Compound  Symmetry  Method  Remark  Result
Ta3Ti2B6  Cmmm  DFT-r2SCAN  -  unit cell volume (Z = 2) 228.1 Å³
SnCl2  P-3m1  DFT (LDA)  -  unit cell volume 81.69 Å³; number of formula units Z 1
CuPt-ordered GaAlAs2  R3m  DFT-r2SCAN  -  unit cell volume (hexagonal axes) 274.0 Å³; number of formula units Z 3; volume per atom 22.83 Å³
VTiW2O8  Cmmm  DFT-PBE  doubtful  unit cell volume 261.4 Å³; number of formula units Z 2
Zr3Fe8Si  R3m  DFT-r2SCAN  -  unit cell volume (hexagonal axes, 36 atoms) 511.6 Å³
stannite ZnCu2SiTe4  I-42m  DFT-HSE06  -  unit cell volume (16 atoms) 428.7 Å³; volume per atom 26.79 Å³
simple cubic bismuth  -  DFT-r2SCAN  -  unit cell volume 34.42 Å³; number of atoms in the cell 1
Au6LiAg  Cmmm  DFT-r2SCAN  -  unit cell volume (16 atoms) 271.9 Å³
GaAg2ScS4  I-4  r2SCAN+D3(BJ)-ATM  -  unit cell volume 361.2 Å³; number of formula units Z 2
Al8Mg16Ag7RbTe32  I-42m  HSEsol  -  unit cell volume (128 atoms) 4099 Å³
Mg7LiB16  P6/mmm  DFT-r2SCAN  -  unit cell volume 227.5 Å³; number of atoms in the cell 24
aluminum arsenide  -  DFT-PBEsol  -  unit cell volume 183.4 Å³; number of atoms in the cell 8; volume per atom 22.92 Å³